[MACE-MPA-0 (machine-learned potential)] CrFe2Rh in I4/mmm: unit-cell volume = 99.59 Å³, number of atoms in the cell = 8
[PET-MAD-S 1.6 (machine-learned potential)] Fr5HF4 in I4/m, no. 87: unit-cell volume (20 atoms) = 604.0 Å³